First-principles data

| Formula | Space group | System | Theory | Energy of cleavage [J/m2] |
|---|---|---|---|---|
| Mo<sub>2</sub>VSe<sub>5</sub>Te | Cm | sheet, 2 layers | rVV10 | 0.48 |
| ordered Hf<sub>0.5</sub>Zr<sub>0.5</sub>S<sub>0.5</sub>Se<sub>1.5</sub> | Cm | sheet, 1 layer | rev-vdW-DF2 | 0.31 |
| NbSe<sub>2</sub>IBr | P-1 | sheet, 4 layers | r2SCAN+rVV10 | 0.26 |
| Hf2Se3Te | Pm | sheet, 1 layer | HSE06+D3 | 0.24 |